Q: What does r2SCAN+rVV10 give for monoclinic Br<sub>2</sub>Te<sub>2</sub>Zr (C2/m, no. 12)?
A: The ΔE<sub>hull</sub> is 30 meV/atom, the cohesive energy (E<sub>coh</sub>) is 3.89 eV per atom, the theoretical density is 5.45 g/cm3 and the formation energy per atom including spin-orbit coupling is -1.094 eV per atom.

Task: estimate the r2SCAN + SOC result for holes in Hf2ZrNiPd3As4 (Pm) (remark: The undoped crystal's own electrons and holes change the coefficient by 10 μV/K or more up to 10²⁰ per cm³ at 300 K, up to 10²¹ at 600 K and up to 10²¹ at 900 K, and the second set's often at heavier doping and lower temperature too. Those values, of which some even have their sign reversed, hang on the overlap, and on giving electrons and holes the same relaxation time. r2SCAN can close a real gap. HSE06 gives these bands no gap).
Answer: peak τ-scaled power factor σS²/τ at 300 K 2.4 ×10¹⁰ W/(m K² s), peak τ-scaled power factor σS²/τ at 600 K 3.5 ×10¹⁰ W/(m K² s) and peak τ-scaled power factor σS²/τ at 900 K 2.9 ×10¹⁰ W/(m K² s)